Calculated properties

orthorhombic Y₃PdZn₃ (space group Imm2, no. 44)
functional: r2SCAN meta-GGA
remark: metallic, and in good metals electrons carry most of the heat
K/μ: 2.94
speed of sound (longitudinal): 4.07 km s⁻¹
vt: 1.97 km s⁻¹
average speed of sound: 2.21 km s⁻¹
Debye temperature: 235 K
minimum lattice thermal conductivity κ_min: 0.57 W/(m K)

tetragonal RuPdPt₂ (space group P4/mmm, no. 123)
functional: r2SCAN meta-GGA
electric field gradient (EFG) Vzz at ruthenium nuclei: -1.35 ×10²¹ V/m²
(Vxx − Vyy)/Vzz at the Ru site: 0.00
Ru quadrupolar coupling magnitude: 15.0 MHz
highest ν_NQR(Ru): 4.49 MHz
electric field gradient (EFG) Vzz at palladium nuclei: 1.70 ×10²¹ V/m²
(Vxx − Vyy)/Vzz at the Pd site: 0.00

orthorhombic La₃InTe₆ (space group Cmc2₁, no. 36), (010) surface, 2 Te termination above Te
functional: r²SCAN+rVV10
surface energy per unit area: 0.7 J/m2

tetragonal Cs₂InH₅ (space group P4/mmm, no. 123), +2% uniaxial strain along [110], other dimensions held
functional: HSE06 hybrid DFT
theoretical bandgap: 2.5 eV

monoclinic Al₂Se₅ (space group C2/m, no. 12)
functional: r²SCAN+rVV10
electron affinity EEA of the free-standing monolayer: 3.89 eV
layer thickness between outermost atomic planes: 3.56 Å
interlayer distance in the bulk crystal: 6.32 Å
closest interlayer contact distance: 3.80 Å

tetragonal Ta₄W (space group I4/m, no. 87)
functional: r2SCAN meta-GGA
shortest Ta–W distance: 2.78 Å

rhombohedral MgS (space group R3m, no. 160)
functional: HSE06+D3
theoretical direct band gap: 4.50 eV
crystallographic density Dx: 2.77 g/cc
energy above the convex hull of competing phases: 60 meV atom⁻¹
experimental value: MgS (cubic, Fm-3m): density 2.68 g/cm³ (theoretical density)

orthorhombic Zr₂TiO₆ (space group P2₁2₁2₁, no. 19)
functional: r2SCAN meta-GGA
E_form: -3.5 eV/atom

orthorhombic SiCl₃F (space group Pnma, no. 62)
functional: r²SCAN+rVV10
3p-projected electron count per Si site in the occupied bands: 1.0
occupied Si 3p band center relative to the valence band maximum: -3.53 eV
3p-projected electron count per Cl site in the occupied bands: 5.3
occupied Cl 3p band center relative to the valence band maximum: -1.39 eV
2p-projected electron count per F site in the occupied bands: 5.6
occupied F 2p band center relative to the valence band maximum: -3.98 eV

monoclinic AlNbO₄, +0.75% uniaxial strain along [010]
functional: DFT (PBEsol)
remark: doubtful
average electron effective mass: 1.28 m_0

monoclinic Hf₆RuIr₅ (space group P2/m, no. 10)
functional: r2SCAN meta-GGA
electric field gradient (EFG) Vzz at ruthenium nuclei: 5.19 ×10²¹ V/m²
(Vxx − Vyy)/Vzz at the Ru site: 0.46
Ru quadrupolar coupling magnitude: 57.7 MHz
highest ν_NQR(Ru): 16.7 MHz

monoclinic Ba₅CrN₅ (space group C2/m, no. 12)
functional: r²SCAN+rVV10
effective mass of electrons at an angle of 31° to the normal of the ab plane: 1.1 m_0
electron effective mass me* at 31° from a: 1.6 m_0
electron effective mass along [010]: 2.1 m_0

NiMnTeS (space group R3m)
functional: r²SCAN+rVV10
Drude plasma frequency: 3.10 eV
rms band velocity at the Fermi level: 4.27 ×10⁵ m/s
resistivity–mean free path product (ρλ): 23.0 ×10⁻¹⁶ Ω m²
smallest principal plasma frequency: 0.61 eV
highest plasma frequency ωp in any direction: 3.77 eV
ρλ along the most favorable axis: 15.6 ×10⁻¹⁶ Ω m²

CoGa2TiO6 (space group R3)
functional: r²SCAN+U
average Bader volume of Co: 9.1 Å3
average Bader volume of Ga: 7.2 Å3
average Bader volume of Ti: 6.9 Å3
average Bader volume of O: 11.6 Å3

tetragonal Pd₁₇In₄Se₄ (space group I4/m, no. 87)
functional: r2SCAN meta-GGA
DOS at EF: 0.48 per eV per atom

delafossite CuRhO2 (space group R-3m), Rh on Cu's site, in the growth that favours it most
functional: r²SCAN with HSE06 band edges
remark: further charges may be stable
defect formation energy at the valence band maximum (q = +1): 0.39 eV
defect formation energy at the valence band maximum (q = 0): 1.15 eV
defect formation energy at the valence band maximum (q = -1): 2.66 eV